| Crystal | Space group | Case | Method | Remark | Result |
|---|---|---|---|---|---|
| copper antimony ditelluride | Pna21, #33 | - | r²SCAN+rVV10 | - | nearest neighbours (Cu–Te) 2.55 Å; nearest neighbours (Sb–Te) 2.84 Å |
| Sc2ZrAg | P4/mmm | - | r²SCAN | - | electrons per atom (filled shells, Sc 3d) 1.8; band centre from the Fermi level (filled shells, Sc 3d) -1.12 eV; electrons per atom (filled shells, Zr 4d) 3.3; band centre from the Fermi level (filled shells, Zr 4d) -1.02 eV; electrons per atom (filled shells, Ag 4d) 9.8; band centre from the Fermi level (filled shells, Ag 4d) -5.22 eV |
| Ba1 Ga1 Zn1 | P-1, #2 | - | r²SCAN | - | colour CIELAB (L*) 74; colour CIELAB (a*) 3; colour CIELAB (b*) 0.00; colour CIELAB (C*) 3 |
| Hf2 Nb2 Ni1 Pd1 | P4mm, #99 | - | LDA | - | density of states within about 0.4 eV of the Fermi level 0.804 states/eV per atom |
| ordered Mg0.75Hg0.25O | P3m1, #156 | - | PBEsol | - | energy of formation -2.01 eV/atom |
| amorphous SiAlZrOxNy (Si:Al:Zr = 70:22:8, O:N = 56:44) | - | - | r²SCAN+rVV10 | a learned potential made the glass | Cahill-Pohl minimum thermal conductivity at 300 K 1.4 W/(m K); Cahill-Pohl minimum thermal conductivity at high temperature 1.8 W/(m K); longitudinal speed of sound 7.85 km/s; transverse speed of sound 4.36 km/s |
| Ga2 Mg1 Sc3 | P4/mmm, #123 | fixed Sc3ZnGa2 cell | PBEsol | without LO-TO splitting | top optical phonon 300 cm-1 |
| Ca6Ag5Si | Cmmm | - | r²SCAN | - | field gradient Vzz (Si) -1.17 ×10²¹ V/m²; field gradient's asymmetry (Si) 0.40 |